Calculated properties

Crystal; Space group; Method; Result
Cu2InGaSe4; I-4; r²SCAN+D4; volume of the unit cell (16 atoms) 391.7 Å³
orthorhombic In2B2As3Sb; Fmm2; GGA-PBEsol; "unit-cell volume 682.2 Å³; number of formula units Z 4"